r2SCAN+rVV10 run on C10H10ClFN2OS (P-1) finished: quadrupole coupling size (S) = 33.7 MHz, highest NQR line (S) = 18.6 MHz, field gradient Vzz (Cl) = 34.7 ×10²¹ V/m², field gradient's asymmetry (Cl) = 0.03, quadrupole coupling size (Cl) = 68.5 MHz, highest NQR line (Cl) = 34.3 MHz
r2SCAN+rVV10 run on CdIn₂SnAs₄ (I4̄2m, No. 121) finished: rms displacement at 298 K (Cd, c) = 0.132 Å, rms displacement at 298 K (Cd, perpendicular to c) = 0.129 Å, rms displacement at 298 K (In, c) = 0.115 Å, rms displacement at 298 K (In, perpendicular to c) = 0.114 Å, rms displacement at 298 K (Sn, c) = 0.100 Å, rms displacement at 298 K (Sn, perpendicular to c) = 0.104 Å
r²SCAN run on SrMgAu₂Zn₂ (P3̄m1, No. 164) finished: absorption of a small sphere in water (400 to 700 nm) = 23 μm²/μm³, absorption of a small sphere in water (700 to 1350 nm) = 3.9 μm²/μm³
HSE06 + spin-orbit coupling run on Ba₄BiPO (I4mm, No. 107) finished: undoped Seebeck coefficient (a, 600 K) = -21 μV/K, undoped Seebeck coefficient (a, 900 K) = -32 μV/K, undoped Seebeck coefficient (c, 600 K) = -308 μV/K, undoped Seebeck coefficient (c, 900 K) = -248 μV/K